Simulation summary

Formula & Symmetry & Functional & Result \\
\hline
Os4Al3Si & P4/mmm & PBEsol & unit cell volume 105.4 Å³; number of formula units Z 1; volume per atom 13.18 Å³ \\
Sb$_{4}$Te$_{3}$Se$_{6}$ & P$\bar{3}$m1 & r2SCAN+rVV10 & volume of the unit cell (26 atoms) 806.0 Å³; volume per atom 31.00 Å³ \\
CrTa$_{16}$Mo$_{7}$O$_{48}$ & P1 & r2SCAN+U & volume of the conventional unit cell (72 atoms) 855.4 Å³ \\
barium zinc tungstate & Fm$\bar{3}$m & SevenNet-l3i5 (machine-learned potential) & cell volume (40 atoms) 562.9 Å³ \\
rock-salt hafnium carbide & Fm$\bar{3}$m & PBE & unit cell volume 101.1 Å³; number of atoms in the cell 8 \\
TiNbSi$_{4}$ & Amm2 & LDA & volume of the unit cell (Z = 2) 168.3 Å³ \\
magnesium hexafluorotitanate & P$\bar{3}$1c & r2SCAN & cell volume 192.3 Å³; number of atoms in the cell 16 \\
Pb$_{4}$Hf$_{3}$O$_{10}$ & I4/mmm & PBEsol & volume of the unit cell (34 atoms) 489.8 Å³ \\
MoTe4Br & P-1 & rVV10 & unit-cell volume 374.7 Å³; number of atoms in the cell 12; volume per atom 31.22 Å³ \\
TbHS & P-6m2 & r2SCAN & unit cell volume (Z = 1) 45.90 Å³ \\
Zr$_{3}$Pd$_{4}$Sb$_{2}$As$_{2}$ & I$\bar{4}$2m & SevenNet-0 (machine-learned potential) & cell volume V (Z = 2) 469.5 Å³ \\
SrCdAg$_{5}$ & I$\bar{4}$m2 & PET-OMat-S (machine-learned potential) & unit-cell volume (14 atoms) 302.5 Å³ \\